Crystal, Space group, Functional, Remark, net spin moment [μB per atom], expt.
cesium gold selenide CsAuSe3, "C2/c, no. 15", r2SCAN+rVV10, -, 0.00, -
BiAgSeBr2, "Cmcm, no. 63", r2SCAN+D4, -, 0.00, -
Li10AuN3, Pmmm, r2SCAN+rVV10, -, 0.00, -
SrSnN2, I-42d, DFT-HSE06, -, 0.00, -
Rh-Hg-Bi compound Rh2HgBi3, "Fmm2, no. 42", DFT-PBE, -, 0.00, -
LuNiSi2, Cmcm, DFT-PBE, -, 0.00, -
FeNi, Pnma, DFT-PBE, -, 1.65, "Fe0.5Ni0.5 (alloy, Fm-3m): saturation moment per atom 1.56 μB (single crystal, 300 K, disordered, volume magnetization)"
SrGeS2, "P2_1/m, no. 11", DFT-r2SCAN, -, 0.00, -
Mg2HgSb2, P3m1, r2SCAN+rVV10, -, 0.00, -
yttrium titanium sulfide YTiS3, "Cmcm, no. 63", DFT-r2SCAN, -, 0.00, -
barium strontium tungsten oxide Ba2SrWO6, "Fm-3m, no. 225", PBE0, -, 0.00, -
Pr-Pd-Sn compound PrPd2Sn, "Fm-3m, no. 225", DFT-r2SCAN, 4f moments left out, 0.00, -
rhenium aluminum silicide ReAlSi, "Cm, no. 8", r2SCAN+rVV10, -, 0.00, -
thorium platinum silicide ThPtSi, "I4_1md, no. 109", rev-vdW-DF2, -, 0.00, -
DyPb2SbO6, "R3, no. 146", DFT-r2SCAN, 4f moments left out, 0.00, -
cesium nickel hydride Cs2NiH6, "Fm-3m, no. 225", r2SCAN+rVV10, -, 0.00, -